| crystal | symmetry | method | remark | B/G | speed of longitudinal sound waves [km s⁻¹] | v$_t$ [km s⁻¹] | Debye-averaged speed of sound [km s⁻¹] | T$_{Debye}$ [K] | minimum phonon thermal conductivity [W/mK] |
|---|---|---|---|---|---|---|---|---|---|
| AuFeHf$_2$ | P4/mmm | DFT-r2SCAN | metallic, and in good metals electrons carry most of the heat | 3.23 | 3.83 | 1.79 | 2.02 | 231 | 0.61 |
| CaY2Ge2 | P4/mbm | DFT-r2SCAN | metallic, and in good metals electrons carry most of the heat | 1.35 | 5.24 | 3.20 | 3.54 | 362 | 0.76 |
| CaLa$_3$Se$_4$ | Cmmm | r2SCAN+rVV10 | metallic, and in good metals electrons carry most of the heat | 1.87 | 4.53 | 2.53 | 2.81 | 277 | 0.58 |
| Hf$_2$MgNi$_9$ | P4/mmm | DFT-r2SCAN | metallic, and in good metals electrons carry most of the heat | 1.96 | 5.44 | 2.99 | 3.34 | 430 | 1.2 |
| W3Al | Pm-3n | DFT-r2SCAN | metallic, and in good metals electrons carry most of the heat | 1.73 | 5.51 | 3.15 | 3.50 | 419 | 1.1 |
| CaFePZn | P4/nmm | DFT-r2SCAN | metallic, and in good metals electrons carry most of the heat | 2.40 | 4.54 | 2.35 | 2.63 | 294 | 0.73 |
| Sc3GaS6 | Cmc21 | DFT-r2SCAN | - | 2.11 | 6.14 | 3.31 | 3.70 | 406 | 0.97 |
| La$_4$SSe$_3$ | Cmmm | r2SCAN+rVV10 | metallic, and in good metals electrons carry most of the heat | 2.13 | 4.49 | 2.41 | 2.69 | 266 | 0.57 |
| FeSe$_5$U$_2$ | C2/c | DFT-r2SCAN | - | 2.21 | 3.77 | 2.00 | 2.24 | 233 | 0.53 |
| Ga$_2$PSb | P-4m2 | r2SCAN+rVV10 | - | 1.59 | 5.02 | 2.93 | 3.25 | 336 | 0.73 |
| PrPdPb | P-62m | DFT-r2SCAN | metallic, and in good metals electrons carry most of the heat | 2.32 | 3.59 | 1.88 | 2.10 | 216 | 0.49 |
| F$_5$MgNi | P2$_1$/c | r2SCAN+U | - | 1.64 | 5.90 | 3.43 | 3.80 | 506 | 1.4 |
| Co$_4$IrS$_8$ | C2/m | DFT-r2SCAN | - | 1.58 | 5.71 | 3.34 | 3.71 | 443 | 1.1 |
| Ca2Rh3Au | R-3m | DFT-r2SCAN | metallic, and in good metals electrons carry most of the heat | 2.29 | 4.68 | 2.46 | 2.75 | 310 | 0.77 |
| GaRh$_4$SnZn$_2$ | P4/mmm | DFT-r2SCAN | metallic, and in good metals electrons carry most of the heat | 2.22 | 5.46 | 2.90 | 3.24 | 399 | 1.1 |
| SrSb3Se6 | P21/m | r2SCAN+rVV10 | metallic, and in good metals electrons carry most of the heat | 2.34 | 3.08 | 1.60 | 1.79 | 176 | 0.38 |
| CaAlF5 | P21/c | DFT-r2SCAN | - | 1.91 | 6.28 | 3.49 | 3.88 | 494 | 1.3 |
| Ca$_2$NNiPd | P4/mmm | DFT-r2SCAN | metallic, and in good metals electrons carry most of the heat | 1.89 | 5.48 | 3.05 | 3.40 | 390 | 0.96 |
| F$_4$La$_2$Te | R-3m | DFT-r2SCAN | - | 2.15 | 4.83 | 2.59 | 2.89 | 328 | 0.81 |
| S$_3$VY | Pnma | DFT-r2SCAN | - | 2.11 | 6.01 | 3.24 | 3.62 | 401 | 0.97 |
| PbCeV2O8 | I-4m2 | DFT-r2SCAN | - | 3.28 | 5.36 | 2.50 | 2.81 | 343 | 0.97 |
| Eu5Si3 | I4/mcm | DFT-r2SCAN | metallic, and in good metals electrons carry most of the heat | 1.47 | 3.47 | 2.07 | 2.30 | 225 | 0.46 |
| BaCu$_2$Ga$_4$Pd | R-3m | DFT-r2SCAN | metallic, and in good metals electrons carry most of the heat | 2.23 | 4.05 | 2.14 | 2.40 | 268 | 0.65 |
| Ca2RuCu3Ga4 | P-4m2 | DFT-r2SCAN | metallic, and in good metals electrons carry most of the heat | 2.31 | 4.75 | 2.49 | 2.78 | 320 | 0.81 |